Calculated properties

With r2SCAN, we obtain for Ta<sub>6</sub>CN<sub>2</sub> in P312 a shear modulus of 159 GPa and a Young's modulus E of 406 GPa. Calculations on Cr<sub>2</sub>CoB<sub>2</sub> in Immm with r2SCAN yield a shear modulus of 186.3 GPa and a Young's modulus E of 443 GPa. Calculations on LaMnSbO in P4/nmm with r2SCAN yield a shear modulus of 37 GPa and a Young's modulus E of 92 GPa. With r2SCAN, we obtain for ScMo2Sn6 in C222 a shear modulus of 64.6 GPa and a Young's modulus E of 162 GPa.